First-principles data

fcc Co(100)/ZnP$_2$(001) junction by r2SCAN+rVV10 (remark: this method failed a lab check: work of separation) → work per unit area to separate the interface into two free surfaces 2.15 J m-2
hexagonal GaN(10$\bar{1}$0)/SnO$_2$(110) junction by r2SCAN+rVV10 → work per unit area to separate the interface into two free surfaces 1.46 J m-2, minimum atom–atom distance between film and substrate 1.84 Å, interfacial dipole energy -0.987 eV